Computed values

EuGdAuTe₃ (#11) | r2SCAN+rVV10 | 5p-projected local density of states at the Fermi level per eV per tellurium atom: 0.009